First-principles data

| Formula | Symmetry | Method | Isochoric specific heat at 298 K [J/(g K)] |
|---|---|---|---|
| LaV3O9 | P21/m | r2SCAN | 0.539 |